First-principles data

Q: What does HSE06 + SOC give for ZnP in Pbca?
A: The thermopower of the undoped material at 900 K assuming DOS-proportional scattering is 255 μV K⁻¹.

Task: estimate the HSE06 + SOC result for CaLaON in P4/mmm.
Answer: thermopower of the undoped material at 600 K assuming DOS-proportional scattering -496 μV K⁻¹ and thermopower of the undoped material at 900 K assuming DOS-proportional scattering -386 μV K⁻¹

Q: What does r²SCAN + SOC give for CuInGeSe4 in I-4 (remark: The undoped crystal's own electrons and holes change the coefficient by 10 μV/K or more up to 10¹⁸ per cm³ at 900 K, and the second set's often at heavier doping and lower temperature too. Those values hang on the gap, and on giving electrons and holes the same relaxation time. r2SCAN usually makes a gap too narrow. HSE06 gives these bands a gap of 1.64 eV)?
A: The thermopower of the undoped material at 600 K assuming DOS-proportional scattering is -837 μV K⁻¹ and the thermopower of the undoped material at 900 K assuming DOS-proportional scattering is -545 μV K⁻¹.

Task: estimate the r²SCAN + SOC result for Bi4GeTe6S in P-3m1 (remark: The undoped crystal's own electrons and holes change the coefficient by 10 μV/K or more up to 10¹⁹ per cm³ at 300 K, up to 10²⁰ at 600 K and up to 10²⁰ at 900 K, and the second set's often at heavier doping and lower temperature too. Those values, of which some even have their sign reversed, hang on the gap, and on giving electrons and holes the same relaxation time. r2SCAN can close a real gap. HSE06 gives these bands a gap of 0.06 eV).
Answer: thermopower of the undoped material at 600 K assuming DOS-proportional scattering -55 μV K⁻¹ and thermopower of the undoped material at 900 K assuming DOS-proportional scattering -61 μV K⁻¹